First-principles data

When NaLi2Fe(CO3)(PO4) (P21) is calculated with r2SCAN+U, the atomic volume is 11 A^3/atom.
When the Nb-Co-Cu compound Nb2Co3Cu (R-3m) is calculated with HSE12, the atomic volume is 13 A^3/atom.